At the r²SCAN+rVV10 level, K2SnS3 in P-1 shows a second-order elastic constant C11 of 35.0 GPa, a second-order elastic constant C12 of 9.2 GPa, a second-order elastic constant C13 of 9.1 GPa, a second-order elastic constant C22 of 41.8 GPa, a second-order elastic constant C23 of 17.7 GPa and a second-order elastic constant C33 of 33.0 GPa.
At the r2SCAN level, Ca2Ir2Zn3Ga in Cm shows a second-order elastic constant C11 of 83.6 GPa, a second-order elastic constant C12 of 41.5 GPa, a second-order elastic constant C13 of 33.5 GPa, a second-order elastic constant C22 of 133 GPa, a second-order elastic constant C23 of 63.0 GPa and a second-order elastic constant C33 of 61.0 GPa.
At the r²SCAN+U level, Ba2NdMoO6 in P-1 shows a second-order elastic constant C11 of 177 GPa, a second-order elastic constant C12 of 103 GPa, a second-order elastic constant C13 of 119 GPa, a second-order elastic constant C22 of 189 GPa, a second-order elastic constant C23 of 105 GPa and a second-order elastic constant C33 of 195 GPa.
According to r²SCAN+U, BaMoOF4 in Pbcm has a second-order elastic constant C11 of 43.5 GPa, a second-order elastic constant C12 of 41.2 GPa, a second-order elastic constant C13 of 34.6 GPa, a second-order elastic constant C22 of 127 GPa, a second-order elastic constant C23 of 39.2 GPa and a second-order elastic constant C33 of 112 GPa.
According to r²SCAN+U, Ba2MnF6 in I4/mmm has a second-order elastic constant C11 of 129 GPa, a second-order elastic constant C12 of 25.6 GPa, a second-order elastic constant C13 of 46.6 GPa, a second-order elastic constant C33 of 65.4 GPa, a second-order elastic constant C44 of 25.3 GPa and a second-order elastic constant C66 of 18.1 GPa.
According to r²SCAN+rVV10, Ba3Rh2Bi4 in C2/m has a second-order elastic constant C46 of 5.8 GPa.
At the r2SCAN level, Hf4Ru5Al in P4/mmm shows a second-order elastic constant C11 of 403 GPa, a second-order elastic constant C12 of 110 GPa, a second-order elastic constant C13 of 115 GPa, a second-order elastic constant C33 of 415 GPa, a second-order elastic constant C44 of 84.2 GPa and a second-order elastic constant C66 of 95.6 GPa.
At the r2SCAN level, ordered SrGa0.5Al0.5 in P21/m shows a second-order elastic constant C11 of 45.0 GPa, a second-order elastic constant C12 of 17.3 GPa, a second-order elastic constant C13 of 20.2 GPa, a second-order elastic constant C22 of 83.1 GPa, a second-order elastic constant C23 of 13.6 GPa and a second-order elastic constant C33 of 53.4 GPa.
According to r2SCAN, Sc2ZnAs in Amm2 has a second-order elastic constant C44 of 53.7 GPa, a second-order elastic constant C55 of 50.4 GPa and a second-order elastic constant C66 of 98.1 GPa.
At the r2SCAN level, MgPdCuAl in F-43m shows a second-order elastic constant C11 of 156 GPa, a second-order elastic constant C12 of 104 GPa and a second-order elastic constant C44 of 79.4 GPa.
At the r2SCAN level, Mg2Ag2Au3 in C2/m shows a second-order elastic constant C44 of 51.7 GPa, a second-order elastic constant C55 of 32.3 GPa, a second-order elastic constant C66 of 48.3 GPa, a second-order elastic constant C15 of -13.5 GPa, a second-order elastic constant C25 of -1.5 GPa and a second-order elastic constant C35 of 16.2 GPa.
At the r2SCAN level, V5Mo3 in Cmmm shows a second-order elastic constant C11 of 317 GPa, a second-order elastic constant C12 of 197 GPa, a second-order elastic constant C13 of 164 GPa, a second-order elastic constant C22 of 301 GPa, a second-order elastic constant C23 of 152 GPa and a second-order elastic constant C33 of 360 GPa.